{"formula": "CaMgZn", "sg": "Pnma", "xc": "r²SCAN", "mean Bader charge (Ca) [e]": 1.31, "mean Bader charge (Mg) [e]": 1.07, "mean Bader charge (Zn) [e]": -2.38}
{"formula": "Mg2Hg", "sg": "Pnma", "case": "(013) surface", "xc": "GGA-PBEsol", "work function [eV]": 3.91}
{"formula": "HfSiO4", "sg": "I41/amd", "case": "P–B complex (P_Si–B_Si)", "xc": "HSE", "remark": "some electrons of B_Si–P_Si(-4) may be the host's own; B_Si–P_Si(-4) may not be converged; some electrons of P_Si(-5) may be the host's own; P_Si(-5) may not be converged", "binding energy (positive if they attract) (Fermi level at the conduction band's bottom) [eV]": -1.24}
{"formula": "BaIrF6", "sg": "R-3", "xc": "r²SCAN", "energy above hull [meV/atom]": 68, "cohesive energy [eV/atom]": 4.46, "density [g/cm³]": 5.61, "formation energy with spin-orbit coupling [eV/atom]": -2.688}
{"formula": "NiPd3", "sg": "Cmmm", "xc": "RPA@PBEsol", "remark": "doubtful: it includes the strain energy of another functional's geometry", "formation energy [eV per atom]": -0.01}
{"formula": "Pd6AuBi", "sg": "P4/mmm", "xc": "r²SCAN", "nearest neighbours (Pd–Pd) [Å]": 2.79, "nearest neighbours (Pd–Au) [Å]": 2.82, "nearest neighbours (Pd–Bi) [Å]": 2.82}
{"formula": "Ba2CrS4", "sg": "Pnma", "xc": "r2SCAN+rVV10", "shear modulus [GPa]": 19.6, "Young's modulus [GPa]": 50.8, "Poisson ratio": 0.30, "density [g/cm³]": 4.14, "hydrostatic bulk modulus [GPa]": 40.7, "universal anisotropy index": 0.29}
{"formula": "BiInSn2Se5", "sg": "Cmc21", "xc": "r2SCAN shifted to the HSE06 gap+SOC", "theoretical onset above band gap [eV]": 0.08, "onset of direct absorption at 10 per μm [eV]": 1.66, "direct absorption at 589 nm [per μm]": 36, "efficiency of an ideal solar cell 0.5 μm thick by direct absorption [%]": 29.2}